Computed values

| Compound | Symmetry | Case | Theory | Remark | Result |
|---|---|---|---|---|---|
| rhombohedral Mg4ZnO5 | R-3m | - | PET-MAD-S 1.6 (machine-learned potential) | - | frequency of the lowest Γ-point optical mode (negative values denote imaginary frequencies) 117.0 cm-1; mean phonon thermal conductivity κ_ph at a temperature of 300 K 13.41 W/m·K; phonon thermal conductivity κ_ph in the plane normal to c at 300 K 16.08 W/m·K; lattice contribution to the c-axis thermal conductivity at 300 K 8.060 W/m·K; orientation-averaged phonon thermal conductivity at 300 K for isotopically pure material 14.12 W/m·K |
| monoclinic In3NpF7 | Cm | - | r²SCAN+U | - | In 5s orbital occupancy per atom 1.7; occupied In 5s band center relative to the valence band maximum -1.61 eV; In 5p orbital occupancy per atom 0.6; occupied In 5p band center relative to the valence band maximum -3.22 eV; Np 6d orbital occupancy per atom 1.2; occupied Np 6d band center relative to the valence band maximum -5.39 eV |
| orthorhombic In2GeS4 | Pnma | at 300 K | DFT (r2SCAN) | - | phonon thermal conductivity (κ_ph) 2.2 W/m·K; phonon thermal conductivity of the isotopically pure crystal 2.3 W/m·K; lattice thermal conductivity κ_L for 100 nm grains 1.6 W/m·K; lattice contribution to the thermal diffusivity 1.3 mm²/s; constant-volume heat capacity 1.69 MJ/(m³ K); heat-capacity-weighted anharmonic linewidth-to-frequency ratio in percent 2.4 |
| monoclinic Zr3Au2Ga4 | C2/m | - | DFT (r2SCAN) | - | Zr 4d orbital occupancy per atom 3.1; centre of gravity of the occupied Zr 4d states with respect to the Fermi energy -2.17 eV; Au 5d orbital occupancy per atom 9.5; centre of gravity of the occupied Au 5d states with respect to the Fermi energy -5.51 eV; Ga 4s orbital occupancy per atom 1.1; centre of gravity of the occupied Ga 4s states with respect to the Fermi energy -7.31 eV |
| AlB2-type CrB2 | P6/mmm | (10-11) surface, ending in B over Cr | DFT (r2SCAN) | - | local magnetic moment of the topmost Cr atoms 2.14 μB |
| Ag7In | Pmmm | - | hybrid DFT (HSE06) | - | DOS near E_F (about ±0.2 eV) 0.224 states/eV per atom |
| Rb4P3 | Cmcm | - | r²SCAN+rVV10 | - | electron band mass 1.20 m0 |
| amorphous Hf88Al12 oxynitride with 41% N | - | - | r²SCAN+rVV10 | a learned potential made the glass; this method failed its lab check; its conductivities tend to be low | k_AF (T = 600 K) 0.957 W/m·K |